{"formula": "trigonal Ru7C", "sg": "P-3m1, #164", "xc": "r2SCAN", "mass density [g/cm^3]": 11.92, "energy relative to the most stable decomposition products [meV/atom]": 67, "crystal binding energy relative to isolated atoms [eV per atom]": 6.39, "D(E_F) [per eV per atom]": 0.68}
{"formula": "rhombohedral Y8PTe3Se3", "sg": "R-3m, #166", "xc": "r2SCAN+rVV10", "d_NN(Y–P) [Å]": 2.75, "d_NN(Y–Se) [Å]": 2.81, "d_NN(Y–Te) [Å]": 3.06}
{"formula": "orthorhombic MgCuP", "sg": "Pnma, #62", "case": "C replacing P", "xc": "HSE06", "(0/-) charge transition level above the VBM [eV]": 0.01, "(0/-) charge transition level below the CBM [eV]": 0.48}
{"formula": "monoclinic Bi3MnO7", "sg": "Pm, #6", "xc": "r2SCAN+U", "remark": "without LO-TO splitting", "highest Γ-point phonon frequency [cm⁻¹]": 666}
{"formula": "rhombohedral palladium monotelluride (PdTe)", "sg": "R3m, #160", "xc": "r2SCAN", "bulk resistivity times mean free path along the axis where the product is largest [×10⁻¹⁶ Ω m²]": 35.7}
{"formula": "monoclinic Pb3GeO5", "sg": "P21, #4", "case": "Sb replacing Ge", "xc": "r2SCAN with HSE06 band edges", "zero-phonon energy for hole capture at a centre of charge -1 [eV]": 1.90, "Franck–Condon relaxation energy on hole trapping by the -1 charge state [eV]": 0.91, "mean phonon energy E_ph for capture of a hole by the -1 charge state [meV]": 49, "lower limit of the Huang-Rhys parameter for hole capture at q = -1": 18.7, "classical nonradiative hole-trapping barrier (defect charge -1 before capture) [eV]": 0.27, "emission peak energy for radiative hole capture in charge state -1 [eV]": 1.00}
{"formula": "Fd-3m Pd13Te3(111) on Pnma GeSe(100)", "xc": "r2SCAN+rVV10", "closest atomic contact across the interface [Å]": 2.37, "interface dipole potential step ΔV [eV]": 0.24}
{"formula": "SrMo6S8", "sg": "R-3", "xc": "HSE06", "hole effective mass along the heaviest direction [m₀]": 1.2, "density of states effective mass of holes [m₀]": 2.1, "N_v at 300 K [per cm³]": 7.5e+19}
{"formula": "orthorhombic Ba4CoNbO8", "sg": "Cmmm, #65", "case": "(111) surface plane, outermost layer O, subsurface 2 Ba, from the bulk band edges", "xc": "r2SCAN+U", "valence band maximum below the vacuum level [eV]": 3.67}
{"formula": "I4/m Ba2CaWO6(001) on Pm-3m BaSnO3(100)", "xc": "r2SCAN+rVV10 with HSE06 band edges", "barrier height for holes going from Ba2CaWO6 to BaSnO3 [eV]": -0.137, "barrier height for electrons going from BaSnO3 to Ba2CaWO6 [eV]": 1.52}
{"formula": "cubic IrSn2", "sg": "Fm-3m, #225", "xc": "mBEEF", "ΔH_f [eV per atom]": -0.37}
{"formula": "orthorhombic Ca7Bi2SiO6", "sg": "Ccce, #68", "xc": "r2SCAN", "net magnetic moment μ [μ_B/atom]": 0.00}
{"formula": "monoclinic AgZnGaS3", "sg": "Cm, #8", "case": "n-type conduction", "xc": "r2SCAN+SOC", "max. power factor/τ (T = 300 K) [×10¹⁰ W/(m K² s)]": 1.8, "max. power factor/τ (T = 600 K) [×10¹⁰ W/(m K² s)]": 4.8, "max. power factor/τ (T = 900 K) [×10¹⁰ W/(m K² s)]": 9.8}
{"formula": "4H-carborundum", "case": "complex formed by the H interstitial and the H interstitial", "xc": "HSE06", "(2+/0) charge transition level above the VBM [eV]": 0.77, "(2+/0) charge transition level below the CBM [eV]": 2.37, "(0/2-) charge transition level above the VBM [eV]": 2.81, "(0/2-) charge transition level below the CBM [eV]": 0.33}
{"formula": "Sr6CaZr(BO3)6", "sg": "R-3", "case": "Be on B's site", "xc": "r2SCAN with HSE06 band edges", "(+/0) charge transition level above the VBM [eV]": 1.30, "(+/0) charge transition level below the CBM [eV]": 4.78, "(0/-) charge transition level above the VBM [eV]": 1.42, "(0/-) charge transition level below the CBM [eV]": 4.66}
{"formula": "monoclinic Rb3Ca2NpS6", "sg": "C2/m, #12", "xc": "r2SCAN+rVV10", "N_v at 300 K [per cm³]": 2.5e+20, "spacing between the uppermost valence band and the next one of like spin [eV]": 0.07, "separation of the valence-band edges of the two spin channels [eV]": 0.61}